DFT results

At the r2SCAN+U level, PuZnKBr₆ (space group #163) shows an occupation n_3p per K atom of 6.0, a centroid of the occupied K 3p PDOS (E_VBM = 0) of -12.78 eV, an occupation n_3d per Zn atom of 10, a centroid of the occupied Zn 3d PDOS (E_VBM = 0) of -6.19 eV, an occupation n_6d per Pu atom of 1.8 and an occupation n_5f per Pu atom of 5.2. At the r2SCAN meta-GGA level, Cu₂Lu₂O₂SeS (space group #99) shows a convex hull distance ΔE_hull of 69 meV per atom, an E_coh per atom of 5.60 eV per atom and a theoretical density of 8.48 g cm⁻³. According to r2SCAN with HSE06 band edges, substitutional Ba on the K site in KTaP₄O₁₃ (space group #19) (in the growth regime where the defect forms most readily) (remark: further charges may be stable) has an energy of formation for net charge +1 with the electron chemical potential at the VBM of -4.05 eV and an energy of formation for net charge 0 with the electron chemical potential at the VBM of 0.03 eV. According to r2SCAN meta-GGA, a GaZnPS(112̄0) slab (space group #160) (terminated by GaZnPS over GaZnPS) has an energy separation of unfilled surface states below the conduction-band bottom of 0.19 eV and an isotropic surface stress f (tensile positive) of 0.4 N/m. According to r2SCAN+U, CeCl₂F (space group #15) has an avg. Bader charge (Ce) of 2.24 e, an avg. Bader charge (Cl) of -0.73 e and an avg. Bader charge (F) of -0.77 e. According to r2SCAN+rVV10, a cubic LaRu₂(110)/hexagonal Nb₃Te₄(101̄0) stack has a work of separation W_sep of 2.47 J/m², a smallest cross-interface atomic separation of 2.51 Å and a work function of the film minus that of the substrate of -1.05 eV. According to r2SCAN+rVV10, In₂SrP₂ (space group #194) (600 K) has a size of cubic forces relative to harmonic forces in per cent for classical thermal motion of 26, a percent of heat-carrying phonon scattering due to four-phonon processes of 12 and an off-diagonal contribution to lattice thermal conductivity in percent of 3. According to r2SCAN meta-GGA, HfCs₂Te₃O₁₂ (space group #166) has a compression modulus of 124 GPa.